Calculated properties

At the GGA-PBE level, Pb2TiHfO6 [No. 123] shows a volume of the unit cell of 134.9 Å³ and a number of formula units Z of 1.
At the GGA-PBE level, Rh3Ni2Al2P [Pbam] shows a volume of the unit cell of 205.8 Å³ and a number of formula units Z of 2.
According to vdW-DF-cx, SrAl2Se4 [No. 66] has a volume of the unit cell of 748.2 Å³ and a number of formula units Z of 4.
At the r²SCANh level, BaMnF4 [No. 36] shows a volume of the unit cell of 379.0 Å³, a number of atoms in the cell of 24 and a volume per atom of 15.79 Å³.
According to GGA-PBEsol, La3Pd2Ge2 [No. 71] has a volume of the unit cell of 342.5 Å³ and a number of formula units Z of 2.
At the GGA-PBEsol level, Fe4SiGe3 [Im-3m] shows a volume of the unit cell of 180.5 Å³ and a number of formula units Z of 2.
According to r²SCAN, MnFe2Si [No. 221] (remark: not the ground state) has a volume of the unit cell of 173.0 Å³, a number of formula units Z of 4 and a volume per atom of 10.81 Å³.
At the GGA-PBEsol level, Y2Ga4AlInN8 [Amm2] shows a volume of the unit cell of 421.8 Å³, a number of formula units Z of 2 and a volume per atom of 13.18 Å³.
According to r²SCAN, Ni3Si [Pm-3m] has a volume of the unit cell (Z = 1) of 41.60 Å³.
At the PET-MAD-S 1.6 (machine-learned potential) level, ThGeSe [No. 139] shows a volume of the unit cell (12 atoms) of 291.2 Å³ and a volume per atom of 24.27 Å³.
At the GGA-PBEsol level, Pt4GeSi3 [No. 26] shows a volume of the unit cell of 243.6 Å³, a number of atoms in the cell of 16 and a volume per atom of 15.22 Å³.
At the GGA-PBEsol level, MoBiO4 [No. 30] shows a volume of the unit cell (12 atoms) of 155.7 Å³.
At the WC level, RuCuZn2 [Fm-3m] shows a volume of the unit cell (16 atoms) of 203.9 Å³.
According to r²SCAN, CsRbTe [No. 131] has a volume of the unit cell (Z = 2) of 338.3 Å³.
According to MACE-MPA-0 (machine-learned potential), RhRu4Ni3 [No. 10] has a volume of the unit cell (8 atoms) of 104.2 Å³.
At the r²SCAN level, Th4PS3 [No. 221] shows a volume of the unit cell (Z = 1) of 191.1 Å³.
At the GGA-PBEsol level, L12 SnPt3 shows a volume of the unit cell (Z = 1) of 64.31 Å³ and a volume per atom of 16.08 Å³.
At the GGA-PBE level, Ru4SnSi3 [No. 146] shows a volume of the unit cell (hexagonal axes) of 346.5 Å³ and a number of formula units Z of 3.
At the HSE level, Ni2ZnSn4 [No. 12] shows a volume of the unit cell of 271.9 Å³, a number of atoms in the cell of 14 and a volume per atom of 19.42 Å³.
According to vdW-DF-cx, WNbMo3 [No. 160] has a volume of the unit cell (hexagonal axes) of 237.9 Å³, a number of formula units Z of 3 and a volume per atom of 15.86 Å³.
At the GGA-PBEsol level, Sc3Al2N5 [C2/m] shows a volume of the unit cell (20 atoms) of 202.1 Å³.
According to rMS-RPBEl, LaHgSi [No. 109] has a volume of the unit cell (Z = 4) of 297.6 Å³.
At the GGA-PBEsol level, SrO2 [No. 15] shows a volume of the unit cell (12 atoms) of 178.2 Å³.
According to rev-vdW-DF2, beta-LiAsSe2 has a volume of the unit cell of 344.2 Å³ and a number of formula units Z of 4.